Formula  Space group  Functional  Result
ScPt2Ga  P63/mmc, no. 194  r2SCAN  plasma frequency ω_p 4.83 eV; rms band velocity at the Fermi level 5.10 ×10⁵ m/s; product of resistivity and mean free path 12.3 ×10⁻¹⁶ Ω m²; minimum plasma frequency 3.98 eV; plasma frequency along the direction where it is highest 5.21 eV; ρ_0λ along the best axis 10.7 ×10⁻¹⁶ Ω m²
RhZnIn  P-62m  r2SCAN  plasma frequency ω_p 5.36 eV; rms band velocity at the Fermi level 6.71 ×10⁵ m/s; product of resistivity and mean free path 11.9 ×10⁻¹⁶ Ω m²; minimum plasma frequency 5.00 eV; plasma frequency along the direction where it is highest 5.54 eV; ρ_0λ along the best axis 11.3 ×10⁻¹⁶ Ω m²
NbMnNi2  P4/mmm  r2SCAN  plasma frequency ω_p 4.13 eV; rms band velocity at the Fermi level 4.46 ×10⁵ m/s; product of resistivity and mean free path 14.5 ×10⁻¹⁶ Ω m²; minimum plasma frequency 3.87 eV; plasma frequency along the direction where it is highest 4.60 eV; ρ_0λ along the best axis 12.0 ×10⁻¹⁶ Ω m²
Sc2Al3  Fdd2, no. 43  r2SCAN  plasma frequency ω_p 3.18 eV; rms band velocity at the Fermi level 3.24 ×10⁵ m/s; product of resistivity and mean free path 16.5 ×10⁻¹⁶ Ω m²; minimum plasma frequency 2.63 eV; plasma frequency along the direction where it is highest 3.47 eV; ρ_0λ along the best axis 14.3 ×10⁻¹⁶ Ω m²
SrScCu10  Pmmm, no. 47  r2SCAN  plasma frequency ω_p 5.10 eV; rms band velocity at the Fermi level 5.31 ×10⁵ m/s; product of resistivity and mean free path 11.3 ×10⁻¹⁶ Ω m²; minimum plasma frequency 3.69 eV; plasma frequency along the direction where it is highest 6.80 eV; ρ_0λ along the best axis 7.11 ×10⁻¹⁶ Ω m²
VRh2Cu  Pmmn  r2SCAN  plasma frequency ω_p 3.26 eV; rms band velocity at the Fermi level 3.06 ×10⁵ m/s; product of resistivity and mean free path 16.1 ×10⁻¹⁶ Ω m²; minimum plasma frequency 2.96 eV; plasma frequency along the direction where it is highest 3.78 eV; ρ_0λ along the best axis 11.4 ×10⁻¹⁶ Ω m²
Sr2Ca2In2N  I41/amd, no. 141  r2SCAN  plasma frequency ω_p 2.27 eV; rms band velocity at the Fermi level 4.27 ×10⁵ m/s; product of resistivity and mean free path 42.8 ×10⁻¹⁶ Ω m²; minimum plasma frequency 1.67 eV; plasma frequency along the direction where it is highest 2.51 eV; ρ_0λ along the best axis 33.1 ×10⁻¹⁶ Ω m²
Au3Sn2Ge  Cmc21, no. 36  r2SCAN  plasma frequency ω_p 4.62 eV; rms band velocity at the Fermi level 6.70 ×10⁵ m/s; product of resistivity and mean free path 17.3 ×10⁻¹⁶ Ω m²; minimum plasma frequency 4.13 eV; plasma frequency along the direction where it is highest 5.42 eV; ρ_0λ along the best axis 14.3 ×10⁻¹⁶ Ω m²
Y4GeSe2S  P2/m, no. 10  r2SCAN  plasma frequency ω_p 4.14 eV; rms band velocity at the Fermi level 6.89 ×10⁵ m/s; product of resistivity and mean free path 20.6 ×10⁻¹⁶ Ω m²; minimum plasma frequency 3.68 eV; plasma frequency along the direction where it is highest 4.53 eV; ρ_0λ along the best axis 18.0 ×10⁻¹⁶ Ω m²
ordered RhSn0.5Si0.5  P21/c, no. 14  r2SCAN  plasma frequency ω_p 3.79 eV; rms band velocity at the Fermi level 4.72 ×10⁵ m/s; product of resistivity and mean free path 17.5 ×10⁻¹⁶ Ω m²; minimum plasma frequency 2.56 eV; plasma frequency along the direction where it is highest 5.13 eV; ρ_0λ along the best axis 10.5 ×10⁻¹⁶ Ω m²
RhPdSn6  C2/m  r2SCAN  plasma frequency ω_p 4.11 eV; rms band velocity at the Fermi level 7.49 ×10⁵ m/s; product of resistivity and mean free path 22.8 ×10⁻¹⁶ Ω m²; minimum plasma frequency 4.07 eV; plasma frequency along the direction where it is highest 4.19 eV; ρ_0λ along the best axis 21.0 ×10⁻¹⁶ Ω m²
ZrV3C  Pnma, no. 62  r2SCAN  plasma frequency ω_p 2.99 eV; rms band velocity at the Fermi level 2.28 ×10⁵ m/s; product of resistivity and mean free path 13.6 ×10⁻¹⁶ Ω m²; minimum plasma frequency 1.95 eV; plasma frequency along the direction where it is highest 3.96 eV; ρ_0λ along the best axis 7.97 ×10⁻¹⁶ Ω m²
Ca3PaPu2N6  C2/m  r2SCAN  plasma frequency ω_p 0.73 eV; rms band velocity at the Fermi level 0.93 ×10⁵ m/s; product of resistivity and mean free path 96.9 ×10⁻¹⁶ Ω m²; minimum plasma frequency 0.57 eV; plasma frequency along the direction where it is highest 0.97 eV; ρ_0λ along the best axis 59.1 ×10⁻¹⁶ Ω m²
ZnMnTiS4  Imma, no. 74  r2SCAN  plasma frequency ω_p 1.72 eV; rms band velocity at the Fermi level 2.77 ×10⁵ m/s; product of resistivity and mean free path 47.0 ×10⁻¹⁶ Ω m²; minimum plasma frequency 1.59 eV; plasma frequency along the direction where it is highest 1.83 eV; ρ_0λ along the best axis 41.5 ×10⁻¹⁶ Ω m²
Tl3Pb2CeTe6  C2/m, no. 12  r2SCAN+rVV10  plasma frequency ω_p 1.62 eV; rms band velocity at the Fermi level 2.36 ×10⁵ m/s; product of resistivity and mean free path 47.5 ×10⁻¹⁶ Ω m²; minimum plasma frequency 1.29 eV; plasma frequency along the direction where it is highest 1.83 eV; ρ_0λ along the best axis 37.1 ×10⁻¹⁶ Ω m²
Mg6IrZn12  R-3, no. 148  r2SCAN  plasma frequency ω_p 5.01 eV; rms band velocity at the Fermi level 7.33 ×10⁵ m/s; product of resistivity and mean free path 15.6 ×10⁻¹⁶ Ω m²; minimum plasma frequency 4.43 eV; plasma frequency along the direction where it is highest 5.27 eV; ρ_0λ along the best axis 14.4 ×10⁻¹⁶ Ω m²
Sc2TaGe2  P4/mbm, no. 127  r2SCAN  plasma frequency ω_p 2.06 eV; rms band velocity at the Fermi level 2.99 ×10⁵ m/s; product of resistivity and mean free path 37.7 ×10⁻¹⁶ Ω m²; minimum plasma frequency 0.91 eV; plasma frequency along the direction where it is highest 2.44 eV; ρ_0λ along the best axis 27.7 ×10⁻¹⁶ Ω m²
Ca4Rh  Pm-3m, no. 221  r2SCAN  plasma frequency ω_p 3.71 eV; rms band velocity at the Fermi level 4.98 ×10⁵ m/s; product of resistivity and mean free path 19.0 ×10⁻¹⁶ Ω m²
Hf2CTe  R3m, no. 160  r2SCAN  plasma frequency ω_p 3.03 eV; rms band velocity at the Fermi level 6.05 ×10⁵ m/s; product of resistivity and mean free path 32.8 ×10⁻¹⁶ Ω m²; minimum plasma frequency 2.59 eV; plasma frequency along the direction where it is highest 3.23 eV; ρ_0λ along the best axis 28.8 ×10⁻¹⁶ Ω m²
CrSb2Se4  C2/m, no. 12  r2SCAN+rVV10  plasma frequency ω_p 1.51 eV; rms band velocity at the Fermi level 3.43 ×10⁵ m/s; product of resistivity and mean free path 78.5 ×10⁻¹⁶ Ω m²; minimum plasma frequency 0.94 eV; plasma frequency along the direction where it is highest 1.87 eV; ρ_0λ along the best axis 56.1 ×10⁻¹⁶ Ω m²
Sr2Pd3CuSi2  P3m1, no. 156  r2SCAN  plasma frequency ω_p 5.81 eV; rms band velocity at the Fermi level 7.94 ×10⁵ m/s; product of resistivity and mean free path 12.7 ×10⁻¹⁶ Ω m²; minimum plasma frequency 1.38 eV; plasma frequency along the direction where it is highest 7.05 eV; ρ_0λ along the best axis 8.72 ×10⁻¹⁶ Ω m²
MgCo6Ga5  Immm, no. 71  r2SCAN  plasma frequency ω_p 3.71 eV; rms band velocity at the Fermi level 5.03 ×10⁵ m/s; product of resistivity and mean free path 18.7 ×10⁻¹⁶ Ω m²; minimum plasma frequency 3.41 eV; plasma frequency along the direction where it is highest 3.90 eV; ρ_0λ along the best axis 17.4 ×10⁻¹⁶ Ω m²
Li3Ba2CdBi4  P-4m2, no. 115  r2SCAN+rVV10  plasma frequency ω_p 4.45 eV; rms band velocity at the Fermi level 16.0 ×10⁵ m/s; product of resistivity and mean free path 39.6 ×10⁻¹⁶ Ω m²; minimum plasma frequency 0.16 eV; plasma frequency along the direction where it is highest 5.45 eV; ρ_0λ along the best axis 26.4 ×10⁻¹⁶ Ω m²
Hg2PaBr5  I4/mmm  r2SCAN+rVV10  plasma frequency ω_p 1.88 eV; rms band velocity at the Fermi level 2.04 ×10⁵ m/s; product of resistivity and mean free path 83.8 ×10⁻¹⁶ Ω m²; minimum plasma frequency 0.28 eV; plasma frequency along the direction where it is highest 3.22 eV; ρ_0λ along the best axis 30.0 ×10⁻¹⁶ Ω m²
ScAu5Zn6  Immm, no. 71  r2SCAN  plasma frequency ω_p 4.68 eV; rms band velocity at the Fermi level 6.98 ×10⁵ m/s; product of resistivity and mean free path 17.0 ×10⁻¹⁶ Ω m²; minimum plasma frequency 4.15 eV; plasma frequency along the direction where it is highest 5.25 eV; ρ_0λ along the best axis 14.8 ×10⁻¹⁶ Ω m²
BaPt2ZnIn  I-4m2, no. 119  r2SCAN  plasma frequency ω_p 5.19 eV; rms band velocity at the Fermi level 7.23 ×10⁵ m/s; product of resistivity and mean free path 13.8 ×10⁻¹⁶ Ω m²; minimum plasma frequency 4.91 eV; plasma frequency along the direction where it is highest 5.32 eV; ρ_0λ along the best axis 12.7 ×10⁻¹⁶ Ω m²
Ba6InI5  C2/m  r2SCAN+rVV10  plasma frequency ω_p 2.52 eV; rms band velocity at the Fermi level 5.08 ×10⁵ m/s; product of resistivity and mean free path 40.2 ×10⁻¹⁶ Ω m²; minimum plasma frequency 2.37 eV; plasma frequency along the direction where it is highest 2.60 eV; ρ_0λ along the best axis 38.0 ×10⁻¹⁶ Ω m²
Cu6Zn3Ga  P21/m, no. 11  r2SCAN  plasma frequency ω_p 8.20 eV; rms band velocity at the Fermi level 11.1 ×10⁵ m/s; product of resistivity and mean free path 8.41 ×10⁻¹⁶ Ω m²; minimum plasma frequency 7.92 eV; plasma frequency along the direction where it is highest 8.35 eV; ρ_0λ along the best axis 8.06 ×10⁻¹⁶ Ω m²
SrScPd  P4/nmm, no. 129  r2SCAN  plasma frequency ω_p 3.00 eV; rms band velocity at the Fermi level 3.31 ×10⁵ m/s; product of resistivity and mean free path 19.5 ×10⁻¹⁶ Ω m²; minimum plasma frequency 1.89 eV; plasma frequency along the direction where it is highest 3.42 eV; ρ_0λ along the best axis 15.3 ×10⁻¹⁶ Ω m²
Ca3Ag2In9  Immm, no. 71  r2SCAN  plasma frequency ω_p 3.35 eV; rms band velocity at the Fermi level 6.88 ×10⁵ m/s; product of resistivity and mean free path 32.9 ×10⁻¹⁶ Ω m²; minimum plasma frequency 2.56 eV; plasma frequency along the direction where it is highest 4.16 eV; ρ_0λ along the best axis 22.5 ×10⁻¹⁶ Ω m²
MnPt6Ag  P4/mmm, no. 123  r2SCAN  plasma frequency ω_p 4.59 eV; rms band velocity at the Fermi level 3.84 ×10⁵ m/s; product of resistivity and mean free path 10.0 ×10⁻¹⁶ Ω m²; minimum plasma frequency 4.24 eV; plasma frequency along the direction where it is highest 4.75 eV; ρ_0λ along the best axis 9.39 ×10⁻¹⁶ Ω m²
Y2Fe2Al  Immm, no. 71  r2SCAN  plasma frequency ω_p 2.37 eV; rms band velocity at the Fermi level 2.44 ×10⁵ m/s; product of resistivity and mean free path 23.7 ×10⁻¹⁶ Ω m²; minimum plasma frequency 1.90 eV; plasma frequency along the direction where it is highest 2.96 eV; ρ_0λ along the best axis 16.8 ×10⁻¹⁶ Ω m²